Task: estimate the r2SCAN+rVV10 result for glassy La18Nb6.8Hf6.1Bi5O64 (remark: a learned potential made the glass).
Answer: harmonic heat capacity (100 K) 0.156 J/(g K), harmonic heat capacity (150 K) 0.219 J/(g K), harmonic heat capacity (200 K) 0.265 J/(g K), harmonic heat capacity (250 K) 0.297 J/(g K), harmonic heat capacity (300 K) 0.320 J/(g K) and harmonic heat capacity (400 K) 0.347 J/(g K)

Task: estimate the r2SCAN+rVV10 shifted to the HSE06 gap result for SmAsTe (space group Pnma, No. 62) (remark: 4f levels left out).
Answer: theoretical onset above band gap 0.07 eV, onset of direct absorption at 10 per μm 1.32 eV, direct absorption at 589 nm 29 per μm and efficiency of an ideal solar cell 0.5 μm thick by direct absorption 13.1 %

Task: estimate the r2SCAN result for Y2FeGa6 (space group Fm-3m, No. 225).
Answer: bulk modulus 87 GPa

Task: estimate the r2SCAN+rVV10 shifted to the HSE06 gap result for RaMnSbF (space group P4/nmm, No. 129).
Answer: refractive index at 589 nm (across c) 3.21 and refractive index at 589 nm (along c) 2.86

Task: estimate the vdW-DF result for Cu5SnSi (space group P4/mmm, No. 123).
Answer: volume 15.3 Å³ per atom

Task: estimate the r2SCAN result for amorphous Fe78Co12Zr10 (remark: a learned potential made the glass; some cells are partly ordered).
Answer: density 7.66 g/cm³

Q: What does r2SCAN+rVV10 with HSE06 band edges give for the Cd vacancy in ordered Mg0.5Cd0.5Te0.75Se0.25 (space group C2, No. 5) (remark: further charges may be stable)?
A: The emission width at 300 K (electron capture at charge -1) is 0.35 eV.

Task: estimate the HSE06 + SOC result for ZnInGaTe2Se2 (space group C2).
Answer: undoped Seebeck coefficient (900 K) -413 μV/K